{"compound": "SnWMoS6", "space_group": "Cm", "system": "sheet, 2 layers", "method": "MACE-MPA-0+D3(BJ) (machine-learned potential)", "cleavage energy [J m⁻²]": 0.46}
{"compound": "Mg2Ga2S2Se3", "space_group": "P-3m1", "system": "sheet, 1 layer", "method": "r2SCAN+rVV10", "cleavage energy [J m⁻²]": 0.25}
{"compound": "ClSbSe", "space_group": "P21/m", "system": "2D sheet, thickness 1 layer", "method": "rVV10", "cleavage energy [J m⁻²]": 0.31}
{"compound": "Cl6Cu2Sn", "space_group": "R-3", "system": "2D sheet, thickness 1 layer", "method": "vdW-DF-cx", "cleavage energy [J m⁻²]": 0.35}